Task: estimate the r2SCAN+rVV10 result for Lu2Sn2O7(110) on top of InGaP2(100) [zincblende (110)].
Answer: work of separation 0.93 J/m², shortest distance across 1.64 Å and interface dipole -0.80 eV

Q: What does r2SCAN+rVV10 give for Nb3B4(001) on top of monoclinic HfZrO4(001) [ferroelectric hafnia (100)] (remark: this method failed a lab check: work of separation)?
A: The work of separation is 2.59 J/m².

Q: What does r2SCAN+rVV10 give for ZnO(11-20) on top of CaO(100), lattice match 2?
A: The work of separation is 0.957 J/m², the shortest distance across is 2.00 Å and the interface dipole is 1.41 eV.

Q: What does r2SCAN+rVV10 give for Sr4As2O(001) on top of La2SiO5(10-1)?
A: The work of separation is 0.895 J/m², the shortest distance across is 2.37 Å and the interface dipole is -0.159 eV.

Task: estimate the r2SCAN+rVV10 result for In(110) on top of ScGe2(010).
Answer: work of separation 1.72 J/m², shortest distance across 2.71 Å and contact potential -1.06 eV

Q: What does r2SCAN+rVV10 give for CdCl2(0001) on top of WSe2(0001), lattice match 2?
A: The work of separation is 0.234 J/m², the shortest distance across is 3.48 Å and the interface dipole is -0.0304 eV.

Q: What does r2SCAN+rVV10 give for Nb3Se4(10-10) on top of NbGa3(112)?
A: The work of separation is 1.60 J/m², the shortest distance across is 2.58 Å and the contact potential is -0.631 eV.

Task: estimate the r2SCAN+rVV10 result for Ti3AlC(100) on top of RhTe(10-10).
Answer: work of separation 2.65 J/m², shortest distance across 2.43 Å and contact potential -0.963 eV

Q: What does r2SCAN+rVV10 give for P4/mmm MnGa(001) on P4/nmm BiOCl(001) (remark: this method failed a lab check: work of separation)?
A: The work of separation is 0.511 J/m².

Q: What does r2SCAN+rVV10 give for TiAl(110) on top of Ni3Sn4(001)?
A: The work of separation is 3.23 J/m², the shortest distance across is 2.56 Å and the contact potential is -0.24 eV.

Q: What does r2SCAN+rVV10 give for PdTe(10-10) on top of Cu6Sn5(100)?
A: The work of separation is 1.30 J/m², the shortest distance across is 2.51 Å and the contact potential is 0.393 eV.

Task: estimate the r2SCAN+rVV10 result for P4/mbm KAlF4(001) on I-42m Zr3GeO8(001).
Answer: work of separation 0.283 J/m², shortest distance across 2.82 Å and interface dipole -0.844 eV

Task: estimate the r2SCAN+rVV10 result for R-3m NiBr2(0001) on Fm-3m Cs2TeBr6(111).
Answer: work of separation 0.19 J/m², shortest distance across 3.64 Å and interface dipole -0.02 eV

Q: What does r2SCAN+rVV10 give for YbSi2(11-20) on top of Ti3AlC2(0001)?
A: The work of separation is 3.25 J/m², the shortest distance across is 2.48 Å and the contact potential is -0.83 eV.

Task: estimate the r2SCAN+rVV10 result for Ti2AlN(0001) on top of BaMoO3(111).
Answer: work of separation 3.34 J/m², shortest distance across 2.72 Å and contact potential 0.97 eV

Task: estimate the r2SCAN+rVV10 result for K2PdCl4(001) on top of CuGaTe2(110), lattice match 2.
Answer: work of separation 0.162 J/m², shortest distance across 3.26 Å and interface dipole -1.14 eV

Task: estimate the r2SCAN+rVV10 result for Ru2B3(10-10) on top of HoHg(110).
Answer: work of separation 3.31 J/m², shortest distance across 2.47 Å and contact potential 1.31 eV

Q: What does r2SCAN+rVV10 give for Li(110) on top of TiN(110)?
A: The work of separation is 2.55 J/m², the work of adhesion (at most twice the metal's surface energy) is 1.10 J/m², the contact angle is 0 degrees and the spacing is 1.85 Å.

Q: What does r2SCAN+rVV10 give for tetragonal YSi2(001) on top of InGaAs2(100) [zincblende (110)] (remark: this method failed a lab check: work of separation)?
A: The work of separation is 0.938 J/m².

Q: What does r2SCAN+rVV10 give for HfB2(10-11) on top of ZnSe(110) (remark: this method failed a lab check: work of separation)?
A: The work of separation is 1.44 J/m².

Q: What does r2SCAN+rVV10 give for XeIF7(001) on top of CaGeN2(110)?
A: The work of separation is 1.17 J/m², the shortest distance across is 1.82 Å and the interface dipole is 4.26 eV.

Q: What does r2SCAN+rVV10 give for ZrSi(010) on top of Ag2O3(010) (remark: this method failed a lab check: work of separation)?
A: The work of separation is 8.13 J/m².

Task: estimate the r2SCAN+rVV10 result for MoP(10-10) on top of AgGaSe2(110) (remark: this method failed a lab check: work of separation).
Answer: work of separation 0.57 J/m²

Task: estimate the r2SCAN+rVV10 result for Ag(111) on top of PtGe(001), lattice match 2.
Answer: work of separation 1.80 J/m², shortest distance across 2.47 Å and contact potential -0.256 eV